## MgGe2VO6 [R-3]
r2SCAN+U results
net magnetic moment: 0.00 μB per formula unit

## Mn2CuO3 [C2/m]
r2SCAN+U results
net magnetic moment: 0.00 μB per formula unit